With r²SCAN+U, we obtain for Mg4Mn5Te3O18 (space group C2/c) a conventional cell volume of 1428 Å³ and a number of atoms in the cell of 120. With r²SCAN+D3(BJ), we obtain for WSnS4 (space group P-6m2) a unit-cell volume (Z = 1) of 120.5 Å³. With PBEsol, we obtain for Y4Ni3RuGa (space group Cm) a cell volume (Z = 2) of 340.9 Å³. With PET-MAD-S 1.6 (machine-learned potential), we obtain for CuSn2As3 (space group Cc) a unit-cell volume (Z = 4) of 615.6 Å³. Calculations on AcPdTl (space group P6_3/mmc) with r2SCAN yield a cell volume V of 164.5 Å³, a number of formula units Z of 2 and a volume per atom of 27.41 Å³. Calculations on Sn2PbSi3C4Ge2 (space group P1) with PBEsol yield a unit cell volume (Z = 1) of 200.2 Å³. With MACE-MPA-0 (machine-learned potential), we obtain for WCo3PtPd3 (space group P-4m2) a cell volume of 109.9 Å³, a number of atoms in the cell of 8 and a volume per atom of 13.74 Å³. Calculations on YSc2ZnN (space group P4/mmm) with HISS yield a volume of the unit cell of 92.29 Å³ and a number of formula units Z of 1. Calculations on InGaTe2H2 (space group Pmm2) with PBE yield a unit cell volume of 124.1 Å³ and a number of formula units Z of 1. Calculations on Rb4P2S6·6H2O (space group P21/c) with r2SCAN yield a cell volume V (Z = 2) of 970.2 Å³ and a volume per atom of 16.17 Å³. Calculations on Ru3Ir (space group Pmm2) with r2SCAN yield a cell volume of 54.89 Å³ and a number of formula units Z of 1. Calculations on Pt8NiAg (space group P2/m) with PET-OMat-S (machine-learned potential) yield a unit cell volume of 153.5 Å³, a number of atoms in the cell of 10 and a volume per atom of 15.35 Å³. Calculations on ScFeIn (space group I4mm) with PET-OMat-S (machine-learned potential) yield a conventional cell volume (6 atoms) of 105.8 Å³. Calculations on HgSc4As4Se (space group R3m) with HSE06 yield a unit cell volume (hexagonal axes) of 857.4 Å³, a number of formula units Z of 3 and a volume per atom of 28.58 Å³. With PBE, we obtain for LiRuGa2 (space group Fm-3m) a unit cell volume (16 atoms) of 223.6 Å³ and a volume per atom of 13.98 Å³. With PET-OMAD-S (machine-learned potential), we obtain for TaNbTe5 (space group Pm) a unit-cell volume of 241.6 Å³ and a number of atoms in the cell of 7. With r²SCAN+rVV10, we obtain for RbAuSe (space group Cmcm) a unit cell volume (Z = 4) of 375.1 Å³. With rev-vdW-DF2, we obtain for BaAu2O4 (space group I4_1/a) a cell volume of 430.3 Å³ and a number of formula units Z of 4. With PBEsol, we obtain for Y3Co7Pt2 (space group R-3m) a unit cell volume (hexagonal axes, Z = 3) of 533.5 Å³. With PET-OMat-S (machine-learned potential), we obtain for WRu6Al5 (space group Cmmm) a conventional cell volume of 331.7 Å³ and a number of atoms in the cell of 24. Calculations on LaYMn2Ru2P4 (space group C222) with r2SCAN yield a unit cell volume (Z = 2) of 316.5 Å³ and a volume per atom of 15.83 Å³. Calculations on Sr2CaInC (space group P4/mmm) with r2SCAN yield a unit-cell volume of 151.7 Å³ and a number of atoms in the cell of 5. Calculations on Al3In3WO12 (space group R3) with MACE-MPA-0 (machine-learned potential) yield a conventional cell volume (hexagonal axes, 57 atoms) of 644.6 Å³. With PET-MAD-S 1.6 (machine-learned potential), we obtain for LiAg2ScBi2 (space group C2/m) a unit-cell volume (Z = 2) of 268.3 Å³ and a volume per atom of 22.36 Å³. Calculations on K2MgCl2I2 (space group I4/mmm) with PBEsol yield a volume of the conventional unit cell (14 atoms) of 435.9 Å³. With LAK, we obtain for SrCaMgAsSb (space group Cmc2_1) a unit cell volume (20 atoms) of 605.5 Å³ and a volume per atom of 30.27 Å³. Calculations on cubic Laves phase SmRh2 with PET-OMat (a learned potential that was trained on PBE), at its own relaxed structure and not DFT's yield a unit cell volume of 440.6 Å³ and a number of atoms in the cell of 24. With PBE, we obtain for ErB2C2 (space group P4/mbm) a cell volume (10 atoms) of 99.90 Å³. Calculations on defect chalcopyrite ZnIn2Se4 with PBEsol yield a cell volume (Z = 2) of 368.8 Å³ and a volume per atom of 26.34 Å³. Calculations on Ti10Sn7 (space group P-31m) with r2SCAN yield a conventional cell volume (Z = 1) of 324.7 Å³. Calculations on LiHf3NiPd2AlSn2 (space group Imm2) with r2SCAN yield a unit cell volume (20 atoms) of 364.2 Å³. With HSE06+D3, we obtain for InGa3As4 (space group P-43m) a cell volume (8 atoms) of 186.6 Å³ and a volume per atom of 23.32 Å³.